Formula & Space group & Theory & Result \\
\hline
LaCoAuGa2 & P4/nmm, no. 129 & GGA-PBEsol & unit cell volume (Z = 2) 184.3 Å³ \\
CaY6Ag & P-6m2, no. 187 & SevenNet-l3i5 (machine-learned potential) & unit cell volume 251.4 Å³; number of formula units Z 1 \\
Al3Ga5C2O8 & P1, no. 1 & GGA-PBEsol & unit cell volume 237.6 Å³; number of atoms in the cell 18 \\
K2TiS3 & Cmcm & r²SCAN+rVV10 & unit cell volume (24 atoms) 622.8 Å³ \\
TlI & Fm-3m, no. 225 & r2SCAN meta-GGA & unit cell volume 350.7 Å³; number of atoms in the cell 8 \\
Fr2MnF5 & Cmc21, no. 36 & r²SCAN+U+rVV10 & unit cell volume (32 atoms) 709.4 Å³ \\
MnPd5 & Amm2, no. 38 & GGA-PBEsol & unit cell volume 173.3 Å³; number of formula units Z 2; volume per atom 14.44 Å³ \\
orthorhombic BaI2 & Pnma, no. 62 & optB86b-vdW & unit cell volume (Z = 4) 494.8 Å³ \\
ZnMoN2 & P63mc, no. 186 & r²SCANh & unit cell volume (8 atoms) 83.28 Å³ \\
NbZnSb & P4/nmm, no. 129 & r²SCAN+rVV10 & unit cell volume (Z = 2) 114.8 Å³; volume per atom 19.13 Å³ \\
SrCa3Ag6In2 & Pm, no. 6 & GGA-PBEsol & unit cell volume 285.4 Å³; number of formula units Z 1; volume per atom 23.79 Å³ \\
BaCa4Te2Se3 & Cm, no. 8 & PET-OMAD-S (machine-learned potential) & unit cell volume (20 atoms) 592.3 Å³ \\
Ag2HgGeTe4 & I-42m, no. 121 & PET-OMAD-S (machine-learned potential) & unit cell volume 503.5 Å³; number of formula units Z 2 \\
Ca2SbI & P3m1, no. 156 & GGA-PBEsol & unit cell volume (Z = 1) 151.0 Å³; volume per atom 37.74 Å³ \\
ScOs2 & P63/mmc & PET-OMat (a learned potential that was trained on PBE), at its own relaxed structure and not DFT's & unit cell volume (12 atoms) 202.2 Å³ \\
WAl & Pmma & PET-OMAD-S (machine-learned potential) & unit cell volume 60.57 Å³; number of formula units Z 2 \\